First-principles data

Calculations on TaFeOsAl in F4̄3m, #216 with r2SCAN meta-GGA yield a unit cell volume of 222.1 Å³, a number of atoms in the cell of 16 and a volume per atom of 13.88 Å³. Calculations on HoNiAl4 in Cmcm with DFT (PBE) yield a volume of the unit cell of 412.1 Å³, a number of atoms in the cell of 24 and a volume per atom of 17.17 Å³. With DFT (PBEsol), we obtain for MgAu₄P₂ in P4₂/mnm, #136 a cell volume of 251.2 Å³, a number of atoms in the cell of 14 and a volume per atom of 17.94 Å³. Calculations on CoAuAl in P3m1, #156 with DFT (PBEsol) yield a volume of the unit cell (Z = 1) of 42.38 Å³. Calculations on MgYNi₂Si₂ in P3̄m1, #164 with DFT (PBEsol) yield a volume of the unit cell of 91.92 Å³, a number of formula units Z of 1 and a volume per atom of 15.32 Å³. Calculations on BaMn₃O₆ in P2₁/c, #14 with r2SCAN meta-GGA yield a cell volume of 1023 Å³, a number of atoms in the cell of 80 and a volume per atom of 12.79 Å³. With DFT (PBEsol), we obtain for zinc-blende GaAs in F-43m a cell volume of 181.4 Å³ and a number of atoms in the cell of 8. With DFT (PBE), we obtain for Pd₃Ru in Pm3̄m, #221 a volume of the unit cell (4 atoms) of 59.52 Å³. Calculations on KGaBr₃ in C2/m, #12 with r2SCAN meta-GGA yield a unit cell volume of 706.1 Å³ and a number of formula units Z of 4. With r2SCAN+D3(BJ), we obtain for Al₂TeS₄ in C2/m, #12 a unit cell volume of 324.9 Å³, a number of formula units Z of 2 and a volume per atom of 23.21 Å³. Calculations on TlCrO3 in Pnma with r2SCAN+U+rVV10 yield a unit cell volume of 219.8 Å³ and a number of atoms in the cell of 20. With rev-vdW-DF2, we obtain for CeB₄ (cerium tetraboride) in P4/mbm, #127 a cell volume V of 208.8 Å³ and a number of atoms in the cell of 20. With r2SCAN meta-GGA, we obtain for Mg5S3SeTe in Imm2 a unit cell volume of 507.0 Å³, a number of atoms in the cell of 20 and a volume per atom of 25.35 Å³. With SevenNet-0 (machine-learned potential), we obtain for ScAl2N3 in I-4m2 a volume of the conventional unit cell (12 atoms) of 142.5 Å³. With r2SCAN meta-GGA, we obtain for Ba₅Ag₃ in I4/mcm, #140 a conventional cell volume of 1323 Å³ and a number of atoms in the cell of 32. With DFT (PBEsol), we obtain for La₂Nb₁₂W₃O₃₇ in C2/m, #12 a cell volume of 1456 Å³ and a number of formula units Z of 2.